Formula, Space group, Functional, Static birefringence Δn (IPA), Static refractive index in the independent-particle approximation
monoclinic Hg2MoO4, No. 13, "r2SCAN with independent particles and HSE06's gap, at long wavelengths", 0.352, 2.14
trigonal GeAsH, No. 156, "r2SCAN+rVV10 with independent particles and HSE06's gap, at long wavelengths", 0.568, 2.73
trigonal GaAsHCl, No. 156, "r2SCAN with independent particles and HSE06's gap, at long wavelengths", 0.383, 2.30